Task: estimate the rev-vdW-DF2 result for a sheet of TaNbCSe2 [P3m1] (1 layer).
Answer: energy of cleavage 0.42 J/m^2

Task: estimate the r²SCAN+rVV10 result for a free-standing 2D crystal of Bi2PbPo4 [R-3m] (2 layers).
Answer: energy of cleavage 0.40 J/m^2

Task: estimate the rVV10 result for a sheet of BiGaSnTe [R3m] (2 layers).
Answer: energy of cleavage 0.41 J/m^2

Q: What does rVV10 give for a free-standing 2D crystal of InSb3STe5 [Cm] (3 layers)?
A: The energy of cleavage is 0.44 J/m^2.

Q: What does r²SCAN+D3(BJ) give for a free-standing 2D crystal of TiZrHf2Se8 [C2/m] (1 layer)?
A: The energy of cleavage is 0.38 J/m^2.

Q: What does r²SCAN+rVV10 give for a free-standing 2D crystal of MnCa2Br6 [C2/m] (2 layers)?
A: The energy of cleavage is 0.18 J/m^2.

Q: What does HSE06+D3 give for a free-standing 2D crystal of phosphonium bromide [P4/nmm] (2 layers)?
A: The energy of cleavage is 0.78 J/m^2.

Q: What does r²SCAN+D3(BJ) give for a free-standing 2D crystal of ZrHf2Se4Te2 [Cm] (2 layers)?
A: The energy of cleavage is 0.34 J/m^2.